Formula & Space group & System & Theory & Remark & Surface energy [J m-2] & measured \\
\hline
CaPbTe2 & R-3m & (10-11) surface & r²SCAN+rVV10 & - & 0.53 & - \\
rhombohedral KMo6S8 & #148 & (10-11) slab, outermost layer a half-occupied layer of K, subsurface S & r²SCAN & - & 0.38 & - \\
Pt & Fm-3m & (110) surface, ending in Pt over Pt & r²SCAN & - & 2.11 & Pt (Fm-3m): mean surface energy = 2.28 J/m² (polycrystal) \\
rhombohedral Ba8Mn3Os4WO24 & #166 & (0001) slab & r²SCAN+U & - & 1.26 & - \\
PbSn4Se5 & C2/m & (100) surface, 6.1 Å film & r²SCAN & doubtful: the cells may differ in a second way, such as a distortion that only some of them made, so their differences needn't come from the stated change & 0.31 & - \\
trigonal Hf2Zr2C3Bi2 & #164 & (0001) slab & GGA-PBEsol & - & 0.06 & - \\
hexagonal Zr6NiAs2 & #189 & (10-10) slab, outermost layer Zr, subsurface As & r²SCAN & - & 1.67 & - \\
monoclinic HgCd5O6 & #12 & (10-1) slab, outermost layer HgCd5O6, subsurface HgCd5O6 & r²SCAN & - & 0.65 & - \\
monoclinic Ni2V4O9 & #9 & (10-2) slab & r²SCAN & - & 1.22 & - \\
rhombohedral Sb2Se3 & #167 & (0001) slab, outermost layer Sb, subsurface 3 Se & r²SCAN+rVV10 & - & 0.24 & - \\
monoclinic InGaS3 & #9 & (20-1) slab & r²SCAN+rVV10 & - & 0.58 & - \\
orthorhombic La2OSe2 & #36 & (110) slab, 4.0 Å film & optPBE-vdW & doubtful: it includes the strain energy of another functional's geometry & 0.75 & - \\
tetragonal LaCr2Th2N6 & #139 & (102) slab & GGA-PBEsol & - & 1.54 & - \\
tetragonal LiZn2GaSe4 & #121 & (102) slab & r²SCAN & - & 0.45 & - \\
neodymium orthoferrite (NdFeO3) & - & (001) slab & r²SCAN+U & - & 1.42 & - \\
beta-NaFeO2-type MgSiN2 & - & (110) slab & r²SCAN+rVV10 & may be polar & 2.61 & - \\
tetragonal Li2BeSnTe4 & #121 & (001) slab & r²SCAN+rVV10 & - & 0.47 & - \\
monoclinic Ba24Sn7RuO40 & #5 & (021) slab & r²SCAN & - & 0.63 & - \\
trigonal Y2CN2O2 & #164 & (11-20) slab, 3.7 Å film & GGA-PBEsol & - & 0.89 & - \\
Hg4Se3S & Pmn21 & (110) surface & r²SCAN+rVV10 & perhaps lowered by a distortion & 0.27 & - \\
orthorhombic Nb3Ir5 & #65 & (110) slab & r²SCAN & - & 2.66 & - \\
triclinic C4H8Li2O8 & #2 & (010) slab, outermost layer a half-occupied layer of H, subsurface a half-occupied layer of Li, O, a half-occupied layer of H and O & r²SCAN+rVV10 & - & 0.42 & - \\
TaBeB & I41md & (101) surface & r²SCAN & - & 3.81 & - \\
orthorhombic Zn2GaSbN4 & #31 & (110) slab & r²SCAN & - & 1.34 & - \\
tetragonal Fe7Al & #139 & (114) slab & r²SCAN & - & 2.43 & - \\
tetragonal SrMgSbF & #129 & (102) slab, outermost layer MgF, subsurface Sb & r²SCAN & - & 0.48 & - \\
tetragonal K2MgCl4 & #139 & (101) slab, outermost layer a half-occupied layer of Cl, subsurface K & r²SCAN+rVV10 & - & 0.34 & - \\
CaIrGa4 & Pmma & (001) surface, 6.9 Å film & HSE & doubtful: it includes the strain energy of another functional's geometry & 1.11 & - \\
orthorhombic Mg4Te3S & #25 & (101) slab & r²SCAN+rVV10 & - & 0.62 & - \\
hexagonal PtHg & #191 & (20-21) slab & r²SCAN & - & 0.99 & - \\
pyrochlore Lu2Ti2O7 & Fd-3m & (331) surface & r²SCAN & - & 1.29 & - \\
Nb2FePd & P4/mmm & (110) surface, 6.0 Å film & HISS & doubtful: it includes the strain energy of another functional's geometry & 2.30 & - \\